1. GdAgO2 (space group P63/mmc): HSEsol (remark: other calculations of this phase find no net moment) total magnetic moment 7.0 μB per formula unit
2. KCd3InO5 (space group R3m): r2SCAN meta-GGA total magnetization 0.00 μB per formula unit
3. Zn6Sn3P8 (space group P-4m2): r2SCAN meta-GGA total magnetic moment per formula unit 0.00 μB
4. MnRuO3 (space group R3c): DFT (PBE) (remark: another spin order may be lower) net moment m per formula unit 3.0 μB